First-principles data

a-GaGeSe (atomic ratio Ga:Ge:Se = 11:40:49) was studied in r2SCAN with HSE06's shift (remark: a learned potential made the glass; this method failed a lab check: Tauc gap, between like materials), where its calculated Tauc gap equals 0.891 eV. CoMo<sub>2</sub>VP<sub>4</sub> in P-3m1 was studied in DFT-r2SCAN, where its enthalpy of formation equals -0.71 eV atom⁻¹. Within DFT-r2SCAN, TaScN<sub>2</sub>O in P4mm is found to have a calculated band gap of 1.70 eV. Zn/BAs(001) was studied in r2SCAN with HSE06 band edges (remark: this method failed a lab check: a barrier's change between two contacts on one III–V crystal; this method failed a lab check: a barrier's change between two nitrides or other such compounds on Si or Ge), where its n-type barrier height equals 1.36 eV and its p-type barrier height equals 0.40 eV. AlPdMg<sub>2</sub>(0001) surface in P6<sub>3</sub>/mmc (17.2 Å slab) was studied in DFT-r2SCAN, where its density of states within about 0.2 eV of the Fermi energy equals 0.306 states/eV per atom. Within DFT-r2SCAN, Sn<sub>3</sub>Fe<sub>2</sub>ZnCu<sub>6</sub>S<sub>12</sub> in I-4 is found to have a bulk modulus B of 76 GPa. Within r2SCAN+U+rVV10, PdMn<sub>2</sub>O<sub>6</sub> in P-31m (absolute temperature 600 K) is found to have a phonon frequency below which 50% of the heat is carried for a grain size of 100 nm of 146 cm-1 and a phonon frequency below which 90% of the heat is carried for a grain size of 100 nm of 313 cm-1. Pd<sub>7</sub>Ba<sub>3</sub>Ge<sub>4</sub> in C2/m was studied in DFT-r2SCAN, where its number of 5p electrons per barium atom in filled states equals 6.0, its centre of gravity of the occupied Ba 5p states with respect to the Fermi energy equals -13.65 eV, its number of 4d electrons per palladium atom in filled states equals 9.4, its centre of gravity of the occupied Pd 4d states with respect to the Fermi energy equals -3.11 eV, its number of 4s electrons per germanium atom in filled states equals 1.6 and its centre of gravity of the occupied Ge 4s states with respect to the Fermi energy equals -8.75 eV. Within DFT-r2SCAN, Ca<sub>4</sub>SiBi in C2/c is found to have a volume magnetization μ<sub>0M</sub> of 0.021 T and a Fermi-level spin polarization of -58 %. Within DFT-r2SCAN, KYb(NH2)4 in C2/c is found to have a volume of 10.7 Å3/atom. Within DFT-r2SCAN, La2Rh5InB2 in P4/mbm is found to have an In quadrupolar coupling constant C<sub>Q</sub> (absolute value) of 199 MHz, a highest nuclear quadrupole resonance frequency of indium of 33.2 MHz, a main component V<sub>zz</sub> of the EFG tensor at B of 0.44 ×10²¹ V/m², a boron electric field gradient (EFG) asymmetry parameter of 0.97, a B quadrupolar coupling constant C<sub>Q</sub> (absolute value) of 0.430 MHz and a highest nuclear quadrupole resonance frequency of boron of 0.247 MHz. Within DFT-r2SCAN, Mn<sub>2</sub>AsP in Pmma is found to have a ħω_p (intraband, unscreened) of 5.21 eV, a smallest principal Drude plasma energy ħω_p of 4.93 eV, an energy of the lowest plasmon mode of 19.68 eV, a negative of the ratio of the real to the imaginary part of the permittivity at 633 nm of 0.38, a solar absorptance of an opaque sample of 39 % and a visible transmittance T<sub>vis</sub> at a film thickness of 10 nm of 36 %. AgLa<sub>2</sub>CsSe<sub>4</sub> in C2/m was studied in DFT-HSE06, where its calculated band gap equals 0.68 eV. theta-alumina was studied in an optimally tuned hybrid (PBE-based), where its calculated smallest vertical gap minus fundamental gap at the optimally tuned hybrid level equals 0.31 eV, its tuned percentage of short-range HF exchange equals 36.8 % and its second central moment of the Wannier function used in the tuning procedure equals 0.85 Å². BiGd<sub>3</sub>O<sub>4</sub>I<sub>4</sub> in Amm2 was studied in r2SCAN+rVV10, where its main component V<sub>zz</sub> of the EFG tensor at Bi equals -10.9 ×10²¹ V/m², its bismuth electric field gradient (EFG) asymmetry parameter equals 0.12, its Bi quadrupolar coupling constant C<sub>Q</sub> (absolute value) equals 112 MHz and its highest nuclear quadrupole resonance frequency of bismuth equals 18.6 MHz. Within vdW-DF2, LiRbBr<sub>2</sub> in Immm is found to have an isotropic shear modulus μ (Hill approximation) of 6.99 GPa, a modulus of elasticity (Hill average) of 18.45 GPa, a Poisson's ratio ν<sub>H</sub> in the Hill approximation of 0.320, a longitudinal wave velocity of the polycrystalline aggregate of 2.879 km s⁻¹ and a polycrystalline shear wave velocity of 1.481 km s⁻¹.